Simulation summary

Nb3TiB2Sn2 in P3m1 was studied in hybrid DFT (HSE06), where its electronic DOS in a window of about ±0.2 eV centered on the Fermi energy equals 0.381 states/eV per atom.
A 2D form of YGaI₄ in C2/m, No. 12 (2 monolayers) was studied in HISS, where its calculated direct band gap equals 2.279 eV and its directionally averaged hole effective mass (harmonic mean) equals 0.528 m_e.
MgZnGaAl₂ in I4mm, No. 107 was studied in DFT (r2SCAN), where its electronic DOS in a window of about ±0.2 eV centered on the Fermi energy equals 0.215 states/eV per atom, its intraband plasma frequency ω_p (isotropic average) equals 6.717 eV, its ab-plane unscreened plasma frequency equals 7.586 eV, its Drude plasma energy ħω_p along the c axis equals 4.503 eV, its (ρλ)_avg over directions equals 13.42 10⁻¹⁶ Ω m² and its product of resistivity and electron mean free path in the ab plane equals 10.62 10⁻¹⁶ Ω m².
Within strained cells' stresses (r2SCAN), CsSnAs in P6₃mc, No. 186 (temperature: 600, bands: hse06, carriers: holes, doping: 19) is found to have an input longitudinal modulus for the AMSET calculation of 48 GPa.